Compound & Space group & Theory & Remark & Result \\
\hline
Ga4Al2P4SbAs & Cmmm & DFT-r2SCAN & - & unit cell volume 435.8 Å³; number of formula units Z 2 \\
B$_4$N$_3$P & C2/m & rVV10 & - & unit cell volume (32 atoms) 356.0 Å³; volume per atom 11.13 Å³ \\
YLiGa & C2/m & DFT-r2SCAN & doubtful: two programs disagree under PBEsol & unit cell volume (Z = 4) 249.0 Å³ \\
Mn$_4$Co$_3$Ni & Amm2 & PET-OMat-S (machine-learned potential) & - & unit cell volume 170.1 Å³; number of atoms in the cell 16 \\
RbSr$_2$BiO$_5$ & Immm & DFT-r2SCAN & - & unit cell volume 310.3 Å³; number of formula units Z 2; volume per atom 17.24 Å³ \\
K$_2$Mn(SO$_4$)$_2$·2H$_2$O & P$\bar{1}$ & B3LYP & - & unit cell volume (38 atoms) 475.8 Å³ \\
InGa$_2$Al$_2$Sb$_5$ & Cm & DFT (LDA) & - & unit cell volume 590.4 Å³; number of formula units Z 2 \\
Na$_4$CuO$_3$ & Cc & r2SCANh & - & unit cell volume 457.9 Å³; number of atoms in the cell 32 \\
M'-YTaO4 & P2/c & vdW-DF-cx & - & unit cell volume 145.9 Å³; number of atoms in the cell 12 \\
Hf$_4$NbMoC$_6$ & C2/m & DFT-HSE06 & - & unit cell volume (24 atoms) 282.1 Å³ \\
ZrS & P-62m & DFT (LDA) & - & unit cell volume 113.4 Å³; number of formula units Z 3 \\
Nb$_2$MnB$_2$ & P4/mbm & DFT-r2SCAN & - & unit cell volume (10 atoms) 115.1 Å³; volume per atom 11.51 Å³ \\
MgZr$_4$Zn & P4/mmm & r2SCAN+SOC & - & unit cell volume 131.1 Å³; number of atoms in the cell 6; volume per atom 21.85 Å³ \\
CoMoSi$_2$ & P4/mmm & DFT-PBE & - & unit cell volume (Z = 1) 50.24 Å³ \\
HfIr$_3$B$_4$ & P6$_3$/m & DFT-r2SCAN & - & unit cell volume 174.4 Å³; number of atoms in the cell 16 \\
La$_6$As$_2$SbBi$_2$P & C2/m & DFT-PBEsol & - & unit cell volume 747.1 Å³; number of formula units Z 2 \\
ZnSnN2 & R3m & DFT-PBEsol & - & unit cell volume (hexagonal axes, 12 atoms) 162.4 Å³; volume per atom 13.53 Å³ \\
K3GdO3 & C2/m & DFT-r2SCAN & - & unit cell volume (Z = 4) 608.2 Å³; volume per atom 21.72 Å³ \\
InGaAlAs$_3$ & Pmn2$_1$ & PET-OMAD-S (machine-learned potential) & - & unit cell volume (12 atoms) 294.3 Å³ \\
Ca3NiAl3Si2 & P-62m & DFT-r2SCAN & - & unit cell volume 175.6 Å³; number of atoms in the cell 9; volume per atom 19.51 Å³ \\
Ir2ZrIn & R-3m & DFT-r2SCAN & - & unit cell volume (hexagonal axes, 24 atoms) 419.5 Å³ \\
Ca$_3$S$_2$Se & Immm & DFT-r2SCAN & - & unit cell volume 290.4 Å³; number of atoms in the cell 12 \\
SrMgSi & Pnma & DFT-r2SCAN & - & unit cell volume 304.7 Å³; number of atoms in the cell 12 \\
rock-salt ScN & Fm-3m & r2SCAN+rVV10 & - & unit cell volume (8 atoms) 91.10 Å³ \\
MnFe$_6$Ga & P$\bar{6}$m2 & PET-OMat-S (machine-learned potential) & - & unit cell volume (Z = 1) 91.77 Å³; volume per atom 11.47 Å³ \\
TlPbIn$_9$Hf$_3$(BO$_3$)$_{14}$ & R3 & DFT-r2SCAN & - & unit cell volume (hexagonal axes) 2367 Å³; number of formula units Z 3; volume per atom 11.27 Å³ \\
AuCu$_5$I$_6$ & P3m1 & DFT (LDA) & - & unit cell volume (12 atoms) 323.0 Å³ \\
Si2N2O & Cmc21 & DFT-PBEsol & - & unit cell volume 240.0 Å³; number of atoms in the cell 20; volume per atom 12.00 Å³ \\
InTlSe$_2$ & R3m & DFT-PBEsol & - & unit cell volume (hexagonal axes, 12 atoms) 310.1 Å³ \\
TaVW$_2$ & Fm$\bar{3}$m & DFT-r2SCAN & - & unit cell volume 250.6 Å³; number of atoms in the cell 16 \\
CdHgTe$_2$ & P$\bar{4}$m2 & DFT-PBEsol & - & unit cell volume 138.2 Å³; number of formula units Z 1; volume per atom 34.56 Å³ \\
In$_4$AlP$_4$Sb & Imm2 & r2SCAN+rVV10 & - & unit cell volume (20 atoms) 519.3 Å³ \\